Calculated properties

| compound | space group | case | theory | remark | result |
|---|---|---|---|---|---|
| ordered In0.875Al0.125As | F-43m, No. 216 | vacant arsenic site, Wyck. 16e, frac. coords [0.88, 0.88, 0.88] | r²SCAN+rVV10 with HSE06 band edges | further charges may be stable | transition level above valence band (+1/0) 0.69 eV; transition level below conduction band (+1/0) 0.00 eV |
| 3R-MoSeS | R3m, No. 160 | rhenium substitutional on molybdenum | r²SCAN+rVV10 with HSE06 band edges | - | transition level above valence band (+1/0) 1.18 eV; transition level below conduction band (+1/0) 0.19 eV |
| NaPO3NH3 | P63 | C on N's site | r²SCAN with HSE06 band edges | - | transition level above valence band (0/-1) 2.27 eV; transition level below conduction band (0/-1) 4.79 eV |
| AuGeAs | C2 | interstitial H | DD-RSH-CAM | - | transition level above valence band (+1/0) 0.26 eV; transition level below conduction band (+1/0) 0.00 eV |